{"compound": "AlScLa2O6", "space_group": "R-3", "method": "rSCAN", "unit-cell volume (hexagonal axes, Z = 3) [Å³]": 360.6}
{"compound": "Ca8Sb4OH2", "space_group": "I4/mmm", "method": "MACE-MPA-0 (machine-learned potential)", "unit-cell volume [Å³]": 732.0, "number of formula units Z": 2}
{"compound": "rock-salt SrO", "space_group": "Fm-3m", "method": "HSE06 hybrid DFT", "unit-cell volume [Å³]": 136.9, "number of formula units Z": 4, "volume per atom [Å³]": 17.11}
{"compound": "CuPtCo", "space_group": "Imm2", "method": "EAM (force field)", "unit-cell volume (Z = 2) [Å³]": 72.86}
{"compound": "Ta8Sb", "space_group": "I4/mmm", "method": "MS-B86bl", "unit-cell volume (18 atoms) [Å³]": 327.2}
{"compound": "CoNi2KO6", "space_group": "P-31m", "method": "r2SCAN+U", "unit-cell volume [Å³]": 128.6, "number of formula units Z": 1}
{"compound": "SnCuSb", "space_group": "P3m1", "method": "r2SCAN-L", "unit-cell volume [Å³]": 72.70, "number of formula units Z": 1, "volume per atom [Å³]": 24.23}
{"compound": "Ti3Zr", "space_group": "P6_3/mmc", "method": "EAM (force field)", "unit-cell volume [Å³]": 151.5, "number of formula units Z": 2}
{"compound": "CrN2", "space_group": "Fd-3m", "method": "r2SCAN meta-GGA", "unit-cell volume (24 atoms) [Å³]": 492.0}
{"compound": "B2 AlNi", "method": "DFT (PBE)", "unit-cell volume (Z = 1) [Å³]": 24.19, "volume per atom [Å³]": 12.09}
{"compound": "BiPb4", "space_group": "R-3m", "method": "r2SCAN meta-GGA", "unit-cell volume (hexagonal axes, 15 atoms) [Å³]": 469.5}
{"compound": "Au2RbKCs2P2", "space_group": "Pm", "method": "r2SCAN meta-GGA", "unit-cell volume [Å³]": 262.4, "number of formula units Z": 1, "volume per atom [Å³]": 32.80}
{"compound": "Ac4SeS3Cl4", "space_group": "P-43m", "method": "DFT (PBEsol)", "unit-cell volume (Z = 1) [Å³]": 343.2, "volume per atom [Å³]": 28.60}
{"compound": "BeMgTe2", "space_group": "P4_12_12", "method": "r2SCAN+rVV10", "unit-cell volume [Å³]": 455.8, "number of atoms in the cell": 16}
{"compound": "Fe4RuB2P", "space_group": "I4/mcm", "method": "DFT (PBE)", "unit-cell volume (32 atoms) [Å³]": 321.0}
{"compound": "Al3InSbAs3", "space_group": "Pm", "method": "r2SCAN meta-GGA", "unit-cell volume [Å³]": 206.0, "number of formula units Z": 1}
{"compound": "BeZnO2", "space_group": "I-42d", "method": "r2SCANh", "unit-cell volume (16 atoms) [Å³]": 142.4}
{"compound": "In4AlP4Sb", "space_group": "P1", "method": "HSE06 hybrid DFT", "unit-cell volume (10 atoms) [Å³]": 261.3}
{"compound": "Li3Ca2MoO6", "space_group": "C2/m", "method": "r2SCAN+U", "unit-cell volume [Å³]": 270.7, "number of formula units Z": 2}
{"compound": "TaAlO4", "space_group": "P-4m2", "method": "DFT (PBEsol)", "unit-cell volume (Z = 1) [Å³]": 58.57}
{"compound": "Pb4SSe2Te", "space_group": "C2/m", "method": "optB88-vdW", "unit-cell volume [Å³]": 498.7, "number of atoms in the cell": 16}
{"compound": "CrLaAsO6", "space_group": "Cc", "method": "r2SCAN+U", "unit-cell volume (Z = 4) [Å³]": 445.0}
{"compound": "Pt2WMo", "space_group": "C2/m", "method": "r2SCAN meta-GGA", "unit-cell volume [Å³]": 243.8, "number of formula units Z": 4}
{"compound": "Zr2Cu3AgSi4", "space_group": "C222", "method": "r2SCAN meta-GGA", "unit-cell volume (20 atoms) [Å³]": 298.9}